DFT results

Q: What does TM give for Hf₂NbAu in P4/mmm, tetragonal?
A: The unit cell volume (4 atoms) is 76.37 Å³.